Crystal, Symmetry, Functional, Energy above hull [meV/atom], Cohesive energy [eV/atom], Density [g/cm³]
CaS3O10, P21/c, r2SCAN meta-GGA, 0.0, 4.52, 2.55